Simulation summary

r2SCAN meta-GGA predicts that thallium technetium fluoride (Tl2TcF6) in P-3m1, no. 164 has an electron eff. mass (ab plane) of 27 mₑ.

r2SCAN+rVV10 gives C6H16F2N2O6SU in P-1 a stiffness matrix element C45 of 0.9 GPa, a stiffness matrix element C46 of -2.3 GPa and a stiffness matrix element C56 of -2.0 GPa.

r2SCAN meta-GGA predicts that the Y-Co-Ga compound Y3Co2Ga9 in Immm, no. 71 has a d ln μ/d ln V of the magnetic moment μ of 2.48 and a bulk modulus of 95.3 GPa.

r2SCAN meta-GGA gives the La-Au-In compound La6AuIn2 in P-62m, no. 189 a total spin moment (SOC included) of 0.94 μB per formula unit.

PET-OMat-S (machine-learned potential) predicts that Ga4P2AsSb in P3m1 (+2% uniaxial strain along [1-100], other dimensions held) (remark: without LO-TO splitting) has a maximum zone-center phonon frequency (no LO-TO splitting) of 337 1/cm.

HSE06 hybrid DFT predicts that strontium copper borate (SrCu2(BO3)2) in I-42m, no. 121 has a largest sphere-integrated Cu moment magnitude of 0.73 μB.

HSE12s+SOC gives strontium zinc germanide (SrZn4Ge3) in P4/mmm, no. 123 a near-Fermi-level density of states (DOS, window half-width ≈ 0.2 eV) of 0.133 states/eV per atom.

r2SCAN meta-GGA gives rubidium potassium plutonium fluoride (RbKPuF6) in P-31c, no. 163 an energy above the ground-state hull of 80 meV/atom, a cohesive energy E_c of 4.63 eV/atom, a crystal density of 4.09 g/cm³ and a formation enthalpy with spin-orbit coupling of -3.519 eV/atom.

r2SCAN+rVV10 predicts that BaAl2S4 in Cccm (at 600 K) has a lattice thermal conductivity of 2.4 W m-1 K-1, an isotopically pure lattice thermal conductivity of 2.5 W m-1 K-1, a lattice thermal conductivity at a crystallite size of 100 nm of 2.0 W m-1 K-1, a thermal diffusivity α (lattice only) of 1.5 mm²/s, a volumetric heat capacity at constant volume of 1.58 MJ/(m³ K) and a heat-capacity-weighted anharmonic linewidth (% of frequency) of 3.0.

r2SCAN meta-GGA predicts that the (023) surface of copper magnesium oxide (Cu2Mg7O9) in P-1, no. 2 (outermost layer Cu2Mg7O9, subsurface Cu2Mg7O9) has a depth of empty surface states below the conduction band minimum of 0.67 eV and a mean in-plane tensile surface stress of 4.7 N/m.

r2SCAN+U gives praseodymium manganese oxide (PrMn7O12) in C2/m, no. 12 a praseodymium 5d occupation number per atom of 1.2, an occupied Pr 5d band centre relative to E_F of -4.75 eV, a manganese 3d occupation number per atom of 4.9, an occupied Mn 3d band centre relative to E_F of -4.70 eV, an oxygen 2p occupation number per atom of 5.1 and an occupied O 2p band centre relative to E_F of -4.53 eV.

r2SCAN meta-GGA predicts that CaTaRu2 in P4/mmm has an imaginary dielectric function ε_2 (interband only) at 0.5 eV of 38, an imaginary dielectric function ε_2 (interband only) at 0.75 eV of 23, an imaginary dielectric function ε_2 (interband only) at 1 eV of 20, an imaginary dielectric function ε_2 (interband only) at 1.25 eV of 22, an imaginary dielectric function ε_2 (interband only) at 1.5 eV of 18 and an imaginary dielectric function ε_2 (interband only) at 2 eV of 14.

r2SCAN+rVV10 with HSE06 band edges gives a vacancy on the Cd sublattice (VCd) in CdCu2GeTeSe3 in Cm, no. 8 (at the allowed chemical potentials that minimize its formation energy) a formation energy (charge 0, Fermi level at VBM) of 1.48 eV, a formation energy (charge -1, Fermi level at VBM) of 1.52 eV and a formation energy (charge -2, Fermi level at VBM) of 1.68 eV.

r2SCAN shifted to the HSE06 gap predicts that CdMnLa2As2O2 in P-4m2, no. 115 has a calculated absorption onset energy minus bandgap of 0.11 eV, a photon energy hν at the 10 per micron onset of direct absorption of 2.34 eV, an α at 589 nm (direct transitions only) of 0.92 per μm and a photovoltaic efficiency limit of a 0.5 μm film from direct optical transitions of 20.3 %.

r2SCAN meta-GGA gives palladium silver arsenide (Pd5AgAs2) in Immm, no. 71 a mean atomic volume of 16.6 A^3/atom.

r2SCAN+rVV10 predicts that cesium lutetium manganese selenide (CsLuMnSe3) in Cmcm, no. 63 has a hole effective mass along the b axis of 2.0 mₑ, a c-axis hole effective mass of 5.1 mₑ and a hole mass along the a-axis of 8.1 mₑ.

r2SCAN with HSE06 band edges gives a substitutional N impurity at the S site (NS) in ordered CuGa0.5Al0.5SeS in C2, no. 5 (remark: further charges may be stable) a (0/−) thermodynamic transition level above the valence band edge of 0.46 eV and a (0/−) thermodynamic transition level below the conduction band edge of 1.71 eV.

HSE06 hybrid DFT gives the (11-20) surface of Co-Pd-Ni compound Co2PdNi in P-6m2, no. 187 (5.1 Å thin film) a calculated bandgap of 0.00 eV.

r2SCAN meta-GGA gives Rb3PbZn2F9 in P-3m1 an electron density-of-states effective mass of 0.53 mₑ, a conduction band effective density of states N_c at room temperature of 9.6e+18 cm⁻³, an energy of the next conduction band above the lowest one of 0.86 eV, a valence-band hole effective mass of 1.2 mₑ, a hole DOS mass m_dh of 1.9 mₑ and an effective density of states at the valence band edge at room temperature of 6.5e+19 cm⁻³.

DD-RSH-CAM gives a Cd antisite on the Mg site (CdMg) in ordered Mg0.2Cd0.8Se in I-4, no. 82 (remark: further charges may be stable) a (2+/0) thermodynamic transition level above the valence band edge of 0.05 eV and a (2+/0) thermodynamic transition level below the conduction band edge of 2.46 eV.

r2SCAN meta-GGA predicts that the Mg-Pd compound MgPd5 in C2/m, no. 12 has an unscreened Drude ħω_p of 4.75 eV, a smallest principal value of unscreened ħω_p of 4.19 eV, a −ε_1/ε_2 at 633 nm of 0.55, a solar energy absorption of an opaque layer of 32 %, a visible transmittance T_vis at a film thickness of 10 nm of 26 % and a width of the hyperbolic frequency range of 0.00 eV.

r2SCAN meta-GGA gives strontium gallium silicide (Sr3Ga2Si) in Pnma, no. 62 a net magnetization of 0.03 Bohr magnetons per atom.

r2SCAN meta-GGA gives the (10-1) surface of Li3Zn2SbO6 in C2/m a surface energy σ of 0.92 J m-2.

r2SCAN meta-GGA gives cadmium mercury magnesium sulfide (CdHgMg5S7) in R3m, no. 160 a conduction-band effective mass of 0.27 mₑ.

r2SCAN meta-GGA predicts that the Fe-Co compound Fe5Co in P-3m1, no. 164 has a max. atomic moment of 2.86 μB, a μ_0M of 2.53 T, a Fermi-level spin polarization magnitude of 61 % and an energy change from FM to the most stable non-FM ordering of 237 meV per magnetic atom.

r2SCAN+U gives sidorenkite (sodium manganese carbonophosphate) a mean combined spin moment of each Mn atom and the polarization it induces of 5 μB.

HSE06 hybrid DFT gives titanium iron arsenide (Ti2Fe3As2) in R3m, no. 160 a heat of formation of -0.17 eV/atom.

r2SCAN meta-GGA predicts that LaPd2SnSb in P4/nmm has a closest Pd–Sb contact distance of 2.61 Å, a closest Pd–Sn contact distance of 2.69 Å and a closest La–Sb contact distance of 3.43 Å.

r2SCAN+U gives bismuth indium chromium oxide (Bi2InCrO6) in P2_1/c, no. 14 an indium 5p occupation number per atom of 0.7, a centroid of the occupied In 5p PDOS (E_VBM = 0) of -4.81 eV, a chromium 3d occupation number per atom of 4.1, a centroid of the occupied Cr 3d PDOS (E_VBM = 0) of -2.44 eV, an oxygen 2p occupation number per atom of 5.0 and a centroid of the occupied O 2p PDOS (E_VBM = 0) of -3.34 eV.

r2SCAN+U predicts that nickel platinum rhodium oxide (NiPtRhO6) in P-31c, no. 163 has a mean atomic volume of 10.5 A^3/atom.

r2SCAN+rVV10 predicts that C8H8N2O4S2 in P21/c has an electron density-of-states effective mass of 2.9 mₑ, a conduction band effective density of states N_c at room temperature of 1.2e+20 cm⁻³, an energy of the next conduction band above the lowest one of 0.00 eV, a valence-band hole effective mass of 12 mₑ, a hole DOS mass m_dh of 15 mₑ and an effective density of states at the valence band edge at room temperature of 1.4e+21 cm⁻³.

HSE06 hybrid DFT gives NbPd2Al in P4/mmm a mean atomic volume of 15.0 A^3/atom.